First-principles data

ordered Hf0.5Zr0.5O2 in P21, Ce substitutional on Zr (CeZr) / r2SCAN with HSE06 band edges / emission bandwidth at 300 K for hole capture by a center of charge -1: 0.62 eV
2H-AlN, Mo in an interstitial position (Mo_i) / r2SCAN with HSE06 band edges (remark: further charges may be stable) / full width at half maximum of the emission band at 300 K for electron capture at charge +2: 0.57 eV
tetragonal ordered Sr0.5Ca0.5O in I41/amd, Co substitutional on Ca (CoCa) / r2SCAN with HSE06 band edges / full width at half maximum of the emission band at 300 K for electron capture at charge +1: 0.72 eV
orthorhombic SiP2 in Pbam, H in an interstitial position (H_i) / r2SCAN+rVV10 with HSE06 band edges / emission bandwidth at 300 K for hole capture by a center of charge -1: 0.33 eV
PtP2O6 in Pmna, S on O's site, site 8i at 0.11 0.26 0.83 / r2SCAN with HSE06 band edges / full width at half maximum of the emission band at 300 K for electron capture at charge +1: 0.55 eV
olivine-type Mg2SiSe4, Se-on-Si antisite (SeSi) / r2SCAN with HSE06 band edges / emission bandwidth at 300 K for hole capture by a center of charge -1: 0.51 eV
wurtzite-stannite Cu2MgSiS4, Co substitutional on Mg (CoMg) / r2SCAN with HSE06 band edges / emission bandwidth at 300 K for hole capture by a center of charge -1: 0.25 eV
scheelite-type CaSeO4, Li in an interstitial position (Li_i) / r2SCAN with HSE06 band edges (remark: further charges may be stable) / emission bandwidth at 300 K for hole capture by a center of charge 0: 0.91 eV
GaAlN2 in Pmc21, interstitial N / r2SCAN with HSE06 band edges (remark: further charges may be stable) / emission bandwidth at 300 K for hole capture by a center of charge 0: 0.79 eV
inverse spinel MgGa2O4 in Imma, Fe substitutional on Mg (FeMg) / r2SCAN with HSE06 band edges / emission bandwidth at 300 K for hole capture by a center of charge 0: 0.61 eV
normal spinel Mg2TiO4 in Fd-3m, Pr substitutional on Mg (PrMg) / r2SCAN with HSE06 band edges (remark: further charges may be stable) / emission bandwidth at 300 K for hole capture by a center of charge 0: 0.61 eV
tetragonal SrHfO3, Ni substitutional on Hf (NiHf) / r2SCAN with HSE06 band edges (remark: further charges may be stable; The perfect crystal gains by a distortion that a defect or a carrier set off in another calculation, so it is probably unstable at 0 K, and these numbers are for the undistorted form) / full width at half maximum of the emission band at 300 K for electron capture at charge -1: 0.74 eV
sillimanite (Al2SiO5), Mg substitutional on Al (MgAl), on the 4a site, fractional coordinates 0, 0, 0 / r2SCAN with HSE06 band edges (remark: further charges may be stable) / full width at half maximum of the emission band at 300 K for electron capture at charge 0: 0.84 eV
cubic ordered Ga0.875Al0.125As in F-43m, As-on-Al antisite (AsAl) / r2SCAN with HSE06 band edges (remark: further charges may be stable) / emission bandwidth at 300 K for hole capture by a center of charge 0: 0.21 eV
rhombohedral ordered Ga0.5Al0.5F3 in R-3, Mg substitutional on Ga (MgGa) / r2SCAN with HSE06 band edges (remark: further charges may be stable) / full width at half maximum of the emission band at 300 K for electron capture at charge 0: 0.91 eV
cubic antiperovskite Ca3PN, vacancy on the N sublattice (VN) / r2SCAN with HSE06 band edges (remark: further charges may be stable; The perfect crystal gains by a distortion that a defect or a carrier set off in another calculation, so it is probably unstable at 0 K, and these numbers are for the undistorted form) / emission bandwidth at 300 K for hole capture by a center of charge +1: 0.37 eV